First-principles data

Task: estimate the PBEsol result for Zr2TeSe6 (C2/m).
Answer: mean bond length at the Zr site for 6-fold coordination 2.686 angstrom